Computed values

WGe$_2$/ZnO(0001)
functional: r2SCAN with HSE06 band edges
remark: this method failed its lab check
n-SBH: 0.03 eV
p-SBH: 2.46 eV

AgAl$_2$Se$_4$ (I$\bar{4}$, #82)
functional: r2SCAN+rVV10
plasma frequency ω$_p$: 1.22 eV
square root of the mean-square Fermi velocity: 1.69 ×10⁵ m/s
electrical resistivity times electron MFP: 63.8 ×10⁻¹⁶ Ω m²
lowest free-carrier plasma energy: 1.01 eV
ħω_p (max): 1.32 eV
best-axis ρλ: 56.8 ×10⁻¹⁶ Ω m²

Sr$_3$Y$_3$MgS$_8$ (R$\bar{3}$m, #166)
functional: r2SCAN+rVV10
Sr 4d partial density of states at the Fermi level per eV per Sr atom: 0.32
Y 4d partial density of states at the Fermi level per eV per Y atom: 0.57
S 3p partial density of states at the Fermi level per eV per S atom: 0.022

Na2HAt (P4/nmm)
functional: HSE06
calculated minimum direct band gap: 3.97 eV
calculated E$_{gap}$ with SO coupling: 3.31 eV
calculated direct gap E$_g$,dir with spin-orbit coupling included: 3.31 eV

Y3MgIn3Te8 (R-3m)
functional: r2SCAN+rVV10
ρλ along the worst axis: 44.6 ×10⁻¹⁶ Ω m²

Na$_3$Fe(PO$_4$)$_2$ (C2/c, #15)
functional: r2SCAN+U
elastic modulus c$_{11}$: 175 GPa
elastic modulus c$_{12}$: 68.2 GPa
elastic modulus c$_{13}$: 39.8 GPa
elastic modulus c$_{22}$: 175 GPa
elastic modulus c$_{23}$: 50.2 GPa
elastic modulus c$_{33}$: 124 GPa

Y$_2$CuAl$_8$ (P4/mmm, #123)
functional: r2SCAN
crystal density: 3.78 g/cm^3
energy relative to competing phases: 51 meV/atom
atomisation energy per atom: 4.06 eV per atom
density of states at the Fermi level: 0.33 per eV per atom

W2Ni3Si (Amm2)
functional: r2SCAN
W 5d PDOS per atom integrated over occupied states: 5.1
band center ε_5d − E$_F$ of occupied W states: -2.93 eV
Ni 3d PDOS per atom integrated over occupied states: 8.8
band center ε_3d − E$_F$ of occupied Ni states: -2.57 eV
Si 3p PDOS per atom integrated over occupied states: 3.0
band center ε_3p − E$_F$ of occupied Si states: -5.63 eV